Calculated properties

Crystal	Symmetry	Theory	Result
ZnCa₂As₂	Pm	r2SCAN+rVV10	cell volume (Z = 9) 1029 Å³
ZnBi₇PbLi₇Cl₃₂	P-4	r2SCAN+rVV10	cell volume 1132 Å³; number of atoms in the cell 48
Ti6Ni7Ga16	Fm-3m	GGA-PBE	cell volume 1679 Å³; number of formula units Z 4
AlPdLiSi	F-43m	r²SCAN	cell volume 217.6 Å³; number of formula units Z 4
Ca₂Mg₅Si₈O₂₄H₂	C2/m	GGA-PBEsol	cell volume (82 atoms) 911.8 Å³; volume per atom 11.12 Å³
K2BaMgBi2	Pmc21	r2SCAN+rVV10	cell volume (12 atoms) 445.7 Å³
LiRbS	F-43m	GGA-PBEsol	cell volume 344.9 Å³; number of atoms in the cell 12
Co2FeGa	Fm-3m	BLYP	cell volume (Z = 4) 195.8 Å³